Simulation summary

Task: estimate the r²SCAN result for Ba2Cu2AlF12 in P-1.
Answer: electron m* at 7° relative to the a axis 14 m0

Q: What does r²SCAN+rVV10 give for Cs5AgO2Te in P4/mmm?
A: The in-plane (ab) electron effective mass is 1.3 m0 and the electron effective mass along [001] is 0.81 m0.

Task: estimate the r²SCAN+rVV10 result for C3H10CdCl3N in Pnma.
Answer: me*[010] 0.69 m0, a-axis electron effective mass 0.90 m0 and electron effective mass along [001] 1.1 m0

Task: estimate the r²SCAN+rVV10 result for Cs5SbO4F2 in Amm2.
Answer: me*[010] 0.50 m0, a-axis electron effective mass 0.53 m0 and electron effective mass along [001] 0.55 m0

Task: estimate the r²SCAN+rVV10 result for C8H2O4F4·2H2O in P21/c.
Answer: electron effective mass along [001] 2.3 m0 and me*[010] 35 m0

Q: What does r²SCAN give for Y3SbO7 in Cmcm?
A: The a-axis electron effective mass is 0.57 m0, the electron effective mass along [001] is 0.61 m0 and the me*[010] is 0.63 m0.

Task: estimate the r²SCAN result for K2NaPaO4 in P2/m.
Answer: me*[010] 3.0 m0 and conduction-band effective mass at 9° from the c axis 8.9 m0

Q: What does r²SCAN+rVV10 give for H2SeO4 in P2_12_12_1?
A: The a-axis electron effective mass is 0.60 m0, the me*[010] is 0.60 m0 and the electron effective mass along [001] is 0.70 m0.

Q: What does r²SCAN give for RbAcF4 in P4/mmm?
A: The in-plane (ab) electron effective mass is 0.54 m0 and the electron effective mass along [001] is 0.52 m0.

Q: What does r²SCAN+rVV10 give for C8H10MnN4O6 in P2_1/c?
A: The electron m* at 4° relative to the a axis is 2.5 m0, the me* (4° from c*) is 12 m0 and the me*[010] is 25 m0.

Q: What does r²SCAN+rVV10 give for Na2ScInBr6 in R3?
A: The in-plane (ab) electron effective mass is 4.3 m0 and the electron effective mass along [001] is 3.4 m0.

Task: estimate the r²SCAN+rVV10 result for ScUS4 in C2/m.
Answer: conduction-band effective mass at 8° from the c axis 4.1 m0, me*[010] 8.6 m0 and electron effective mass at 8° from the normal to the bc plane 16 m0